First-principles data

Crystal	Space group	Case	Method	Remark	Result
ordered Sc0.75In0.25N	I4/mmm, No. 139	external pressure of 6 GPa	PBEsol on HSE06 bands + spin-orbit coupling	-	mean mobility of electrons over crystal directions at 300 K 461.8 cm²/Vs; basal-plane electron mobility at 300 K 649.1 cm²/Vs; electron mobility μe in the c direction at 300 K 87.06 cm²/Vs; hole mobility μh at 300 K (averaged over directions) 171.5 cm²/Vs; in-plane (ab) hole mobility at 300 K 256.4 cm²/Vs; c-axis μp at 300 K 1.651 cm²/Vs
GaAlNSb	Cc, No. 9	-	PBEsol on HSE06 bands + spin-orbit coupling	-	mean mobility of electrons over crystal directions at 300 K 4148 cm²/Vs
NaLiZnSe2	P3m1, No. 156	-	PBEsol on HSE06 bands + spin-orbit coupling	-	mean mobility of electrons over crystal directions at 300 K 241.8 cm²/Vs; basal-plane electron mobility at 300 K 264.9 cm²/Vs; electron mobility μe in the c direction at 300 K 195.7 cm²/Vs
Sr2IrH5	I4mm, No. 107	-	PBEsol on HSE06 bands + spin-orbit coupling	doubtful	mean mobility of electrons over crystal directions at 300 K 30.46 cm²/Vs; basal-plane electron mobility at 300 K 27.28 cm²/Vs; electron mobility μe in the c direction at 300 K 36.80 cm²/Vs